DFT results

crystal, space group, system, theory, remark, result
NiNb2O6 (nickel niobate), P-1, -, r²SCAN+U, -, per-atom electron population of the occupied Ni(3d) states 8.1; centre of gravity of the occupied Ni 3d states with respect to the top of the valence band -2.39 eV; per-atom electron population of the occupied Nb(4d) states 2.6; centre of gravity of the occupied Nb 4d states with respect to the top of the valence band -3.98 eV; per-atom electron population of the occupied O(2p) states 4.9; centre of gravity of the occupied O 2p states with respect to the top of the valence band -2.94 eV
MgSO4 (magnesium sulfate), Pnma, "interstitial Li atom (Li_i), in the growth that favours it most", r²SCAN with HSE06 band edges, further charges may be stable, formation energy E_f of the defect with charge +1 for a Fermi level at the top of the valence band -2.96 eV
MgCr3Pd12, P4/mmm, -, r²SCAN, -, average volume per atom 14.9 Å³ per atom
CuIn3P2Te2, P-4m2, at 600 K, r²SCAN+rVV10, -, lattice heat conductivity 4.6 W/m·K; lattice thermal conductivity without isotope scattering 4.6 W/m·K; lattice thermal conductivity at a grain size of 100 nm 2.6 W/m·K; lattice heat diffusivity 3.1 mm²/s; isochoric heat capacity per unit volume 1.48 MJ/(m³ K); heat-capacity-weighted phonon–phonon linewidth in per cent of frequency 2.3
Cu2MgSiSe4, Pmn21, Si on Mg's site, HSE06, -, emission FWHM at 300 K for electron capture in charge state +1 0.37 eV
LaHfNbO6, P-31c, -, HSE12+SOC, -, "calculated direct gap E_g,dir 5.873 eV"
Ni3PtSi2, P4mm, -, r²SCAN, -, DOS at the Fermi level (SOC included) 0.17 per eV per atom; E_coh with spin-orbit coupling 5.24 eV/atom
Ca2LaScSe4, P2/m, -, r²SCAN+rVV10, -, volume-normalized absorption cross section of a small nanosphere in water (400–700 nm) 9.2 μm²/μm³; volume-normalized absorption cross section of a small nanosphere in water (700–1350 nm) 26 μm²/μm³